First-principles data

Task: estimate the r²SCAN result for Ga3PdSr2 (No. 25).
Answer: ρλ figure of merit along the worst transport axis 18.9 ×10⁻¹⁶ Ω m²

Task: estimate the r2SCAN+U result for a farringtonite-type MgCo2P2O8(010) slab (half a layer of Mg termination above O).
Answer: shift of the outer Mg atoms toward the vacuum, relative to the slab midplane -0.71 Å

Task: estimate the RPBE result for Be3Mn4Si3O12S (P-43n).
Answer: bulk elastic modulus 103 GPa
Experiment gives it a bulk modulus of 111 GPa (helvite, single crystal, single-crystal compression).

Task: estimate the r²SCAN result for Cd3Gd (No. 194).
Answer: shortest Cd–Cd distance 3.08 Å and shortest Gd–Cd bond length 3.18 Å

Q: What does r²SCAN give for Ir2RuSc3 (No. 164)?
A: The small-sphere absorption in water over the 400–700 nm range is 19 μm²/μm³ and the small-sphere absorption in water over the 700–1350 nm range is 5.3 μm²/μm³.

Q: What does PET-MAD-S 1.6 (machine-learned potential) give for Ag2AuTe2 (No. 12)?
A: The mean atomic volume is 24.8 Å³ per atom.

Task: estimate the r²SCAN result for Al2Ni3Ti (No. 123).
Answer: unscreened plasma frequency 5.31 eV, square root of the mean-square Fermi velocity 4.63 ×10⁵ m/s, ρλ 8.55 ×10⁻¹⁶ Ω m², minimum plasma frequency 4.33 eV, ħω_p (max) 5.73 eV and resistivity scaling figure of merit ρλ for the best axis 7.06 ×10⁻¹⁶ Ω m²

Q: What does r²SCAN give for KLuSe2O8 (No. 148)?
A: The mean atoms-in-molecules (AIM) basin volume for K is 20.8 Å^3, the mean atoms-in-molecules (AIM) basin volume for Lu is 12.0 Å^3, the mean atoms-in-molecules (AIM) basin volume for Se is 8.3 Å^3 and the mean atoms-in-molecules (AIM) basin volume for O is 16.9 Å^3.

Q: What does HSE06 give for CuFeSi (No. 63)?
A: The magnetic moment per atom is 0.00 Bohr magnetons per atom.

Q: What does r²SCAN give for AlTiN2 (P4/mmm) (at 600 K) (remark: metallic, and in good metals electrons carry most of the heat; by r2SCAN, their part is 55 W/(m K) at 300 K; the lattice part leaves out scattering by electrons, so may be too high)?
A: The lattice thermal conductivity (κl) along [100] is 12 W/mK, the κL along b is 12 W/mK and the κph ∥ c is 10 W/mK.

Task: estimate the r2SCAN+D3(BJ) result for RuOI2 (No. 71).
Answer: density of states N(E) averaged over approximately EF ± 0.2 eV 0.453 states/eV per atom and average Fermi velocity 5.373 10⁵ m/s

Q: What does r2SCAN + SOC give for In2S5 (No. 9)?
A: The thermoelectric power of the undoped crystal along its lowest-resistivity direction at 900 K is -577 μV K⁻¹, the intrinsic thermopower along the second most conductive direction at 900 K is -738 μV K⁻¹ and the zero-doping Seebeck coefficient at 900 K in the third most conductive principal direction is -467 μV K⁻¹.

Q: What does r²SCAN give for CdRa3Si2O8 (No. 164)?
A: The hull distance is 1 meV atom⁻¹, the cohesion energy is 5.57 eV per atom, the calculated density is 7.29 g/cm3 and the ΔEf with SOC is -2.889 eV per atom.

Q: What does r²SCAN give for LiLuScTaO6 (Pm)?
A: The shear modulus G is 69 GPa and the Young's modulus is 180 GPa.

Task: estimate the HSE06 result for La_Ca-F_i in CaF2 (No. 225) (remark: the host may rearrange around La_Ca–F_i(-2); the host may rearrange around La_Ca(-1)).
Answer: association energy (La_Ca′ + F_i′ → (La_Ca–F_i)′′, isolated defects minus complex) -0.15 eV

Task: estimate the r2SCAN + SOC result for AuS (No. 12) (remark: The undoped crystal's own electrons and holes change the coefficient by 10 μV/K or more up to 10¹⁸ per cm³ at 600 K and up to 10¹⁹ at 900 K, and the second set's often at heavier doping and lower temperature too. Those values, of which some even have their sign reversed, hang on the gap, and on giving electrons and holes the same relaxation time. r2SCAN usually makes a gap too narrow. HSE06 gives these bands a gap of 1.00 eV).
Answer: S_undoped(300 K) with DOS scattering -643 μV K⁻¹, S_undoped(600 K) with DOS scattering -390 μV K⁻¹ and S_undoped(900 K) with DOS scattering -291 μV K⁻¹